Calculated properties

1. TaNi4P2 in P4_2/mnm: DFT (r2SCAN) stiffness coefficient c11 338 GPa, stiffness coefficient c12 167 GPa, stiffness coefficient c13 194 GPa, stiffness coefficient c33 341 GPa, stiffness coefficient c44 108 GPa, stiffness coefficient c66 87.1 GPa
2. CaMg9Al3 in C2/m: DFT (r2SCAN) stiffness coefficient c44 33.2 GPa, stiffness coefficient c55 25.1 GPa, stiffness coefficient c66 25.7 GPa, stiffness coefficient c15 0.7 GPa, stiffness coefficient c25 -2.9 GPa, stiffness coefficient c35 -0.2 GPa
3. Ba6RhO in P-31m: r2SCAN+rVV10 stiffness coefficient c11 20.3 GPa, stiffness coefficient c12 6.4 GPa, stiffness coefficient c13 3.7 GPa, stiffness coefficient c33 44.6 GPa, stiffness coefficient c44 2.6 GPa, stiffness coefficient c15 3.0 GPa
4. Ba2TiSe3S in Immm: r2SCAN+rVV10 stiffness coefficient c11 107 GPa, stiffness coefficient c12 40.0 GPa, stiffness coefficient c13 33.5 GPa, stiffness coefficient c22 106 GPa, stiffness coefficient c23 25.5 GPa, stiffness coefficient c33 104 GPa